C10H12MnN6O2Se2 (P21/c, no. 14) by r²SCAN+rVV10 -> magnitude of e²qQ/h at the O site 8.41 MHz, frequency of the uppermost O NQR line 2.34 MHz, zz component of the Se electric-field-gradient tensor in its principal axis system 56.6 ×10²¹ V/m², EFG asymmetry parameter η at the Se site 0.03